Calculated properties

Co3 Ni1 (P-6m2, no. 187) by WC (remark: doubtful: differences from other cells or methods may come from unequal k-meshes, smearings or other settings) => E_MCA (positive: easy axis, negative: easy plane) 0.017 meV/atom, uniaxial magnetocrystalline anisotropy constant Ku (positive for easy axis) 0.262 MJ/m³